Computed values

Formula  Symmetry  Case  Method  Remark  Result
IrMnO₆Sc  P3̄1c  temp. 600 K  r2SCAN+U  metallic, and in good metals electrons carry most of the heat; the lattice part leaves out scattering by electrons, so may be too high  lattice thermal conductivity (a) 3.6 W/(m K); lattice thermal conductivity (b) 3.6 W/(m K); lattice thermal conductivity (c) 3.1 W/(m K)
Rh2O3(II)-type Al₂O₃  -  temp. 600 K  DFT (r2SCAN)  -  lattice thermal conductivity (a) 9.2 W/(m K); lattice thermal conductivity (b) 11 W/(m K); lattice thermal conductivity (c) 9.4 W/(m K)
AsCuO₄Tl  C2/c  temp. 600 K  DFT (r2SCAN)  -  lattice thermal conductivity 0.71 W/(m K); isotopically pure lattice thermal conductivity 0.71 W/(m K); lattice thermal conductivity in 100 nm grains 0.68 W/(m K); lattice thermal diffusivity 0.30 mm²/s; isochoric heat capacity 2.38 MJ/(m³ K); heat capacity weighted anharmonic linewidth percent of frequency 7.2
BaP₂Zn₂  I4/mmm  temp. 300 K  DFT (r2SCAN)  -  lattice thermal conductivity (a) 3.6 W/(m K); lattice thermal conductivity (b) 3.6 W/(m K); lattice thermal conductivity (c) 2.5 W/(m K)
H₄La₂S  R3̄m  temp. 300 K  DFT (r2SCAN)  -  lattice thermal conductivity 16 W/(m K); isotopically pure lattice thermal conductivity 16 W/(m K); lattice thermal conductivity in 100 nm grains 9.7 W/(m K); lattice thermal diffusivity 9.6 mm²/s; isochoric heat capacity 1.64 MJ/(m³ K); heat capacity weighted anharmonic linewidth percent of frequency 1.3
Cu₃S₂Te₂V  Cmm2  temp. 600 K  DFT (r2SCAN)  -  lattice thermal conductivity (a) 3.8 W/(m K); lattice thermal conductivity (b) 3.4 W/(m K); lattice thermal conductivity (c) 3.3 W/(m K)
CoMnSeO6  C2/c  at 300 K  r2SCAN+U  -  lattice thermal conductivity 19 W/(m K); isotopically pure lattice thermal conductivity 19 W/(m K); lattice thermal conductivity in 100 nm grains 12 W/(m K); lattice thermal diffusivity 6.3 mm²/s; isochoric heat capacity 3.01 MJ/(m³ K); heat capacity weighted anharmonic linewidth percent of frequency 0.76
CoTa2O6  P42/mnm  at 300 K  r2SCAN+U  -  lattice thermal conductivity (a) 6.4 W/(m K); lattice thermal conductivity (b) 6.4 W/(m K); lattice thermal conductivity (c) 5.8 W/(m K)
brownmillerite (AlCa₂FeO₅)  -  temp. 300 K  r2SCAN+U  -  lattice thermal conductivity 2.8 W/(m K); isotopically pure lattice thermal conductivity 2.8 W/(m K); lattice thermal conductivity in 100 nm grains 2.5 W/(m K); lattice thermal diffusivity 1.1 mm²/s; isochoric heat capacity 2.64 MJ/(m³ K); heat capacity weighted anharmonic linewidth percent of frequency 4.4
BiMgCo3O8  R-3m  at 600 K  r2SCAN+U  -  lattice thermal conductivity (a) 11 W/(m K); lattice thermal conductivity (b) 11 W/(m K); lattice thermal conductivity (c) 7.4 W/(m K)
B₅LaO₉  P2₁/c  temp. 600 K  DFT (r2SCAN)  -  lattice thermal conductivity (a) 2.8 W/(m K); lattice thermal conductivity (b) 1.8 W/(m K); lattice thermal conductivity (c) 2.6 W/(m K)
In₂MgO₆Sn  R3  temp. 300 K  DFT (r2SCAN)  -  lattice thermal conductivity 11 W/(m K); isotopically pure lattice thermal conductivity 11 W/(m K); lattice thermal conductivity in 100 nm grains 5.3 W/(m K); lattice thermal diffusivity 4.1 mm²/s; isochoric heat capacity 2.68 MJ/(m³ K); heat capacity weighted anharmonic linewidth percent of frequency 1.5